DFT results

MgS (100)/RuS2 (100) junction
functional: r2SCAN+rVV10
work of separation: 0.465 J/m²
smallest cross-interface atomic separation: 2.63 Å
interface dipole (ID): -0.760 eV

anticotunnite sodium monosulfide
functional: rev-vdW-DF2
calculated band gap: 2.2 eV

Li2CaGeO4 (I-42m)
functional: r2SCAN
formation energy from the elements: -2.5 eV atom⁻¹

TiH2 (112)/TiC (100) junction
functional: r2SCAN+rVV10
work of separation: 2.98 J/m²
smallest cross-interface atomic separation: 2.05 Å
contact potential across the interface: -1.20 eV

intermetallic NiAuCu2Zn4 (R-3m)
functional: r2SCAN+rVV10
density of electronic states g(E) within roughly 0.4 eV on either side of the Fermi level: 0.275 states/eV per atom

intermetallic Ag8Pb (I4/mmm)
functional: HSE06
formation energy from the elements: 0.0 eV atom⁻¹

monoclinic HfO2 (P21/c), C on O's site next to interstitial Cu
functional: r2SCAN
remark: the host may rearrange around C_O–Cu_i(-3); a level of C_O–Cu_i may be missing
pairing energy for C_O^{2-} + Cu_i^{-} → (C_O–Cu_i)^{3-} (energy released on pairing): 0.60 eV

NbB (010)/AlAs (110) junction
functional: r2SCAN+rVV10
remark: this method failed a lab check: work of separation
work of separation: 2.89 J/m²

Hg3Zn5S5Se3 (P3m1), +1% biaxial strain in the (0001) plane
functional: MACE-MPA-0 (machine-learned potential)
E_strained − E_unstrained: 1.357 meV/atom
mean in-plane stress σ∥ (positive = tensile): 0.900 GPa

quaternary Heusler TaFeCoAl
functional: r2SCAN + SOC
magnetocrystalline anisotropy energy per unit volume: -2.20 MJ/m³
magnetic anisotropy energy (MAE): -0.36 meV per magnetic atom

titanium tin fluoride TiSnF6 (P1)
functional: a learned potential, harmonic, on a structure that the potential relaxed and DFT didn't
MLIP-predicted lowest ω_opt(Γ) (< 0 if imaginary): 29 cm-1
highest Γ-point phonon frequency without LO-TO splitting (machine-learning potential): 725 cm-1
lowest phonon frequency at cell-doubling wavevectors from a machine-learning potential (negative if imaginary): 30 cm-1
MLIP maximum phonon frequency: 747 cm-1
average vibrational frequency calculated with a machine-learned force field: 275 cm-1
zero-point energy from a machine-learned potential: 51.1 meV/atom

mercury zinc telluride HgZnTe2 (I-42d)
functional: HSE06
calculated minimum direct energy gap: 1.05 eV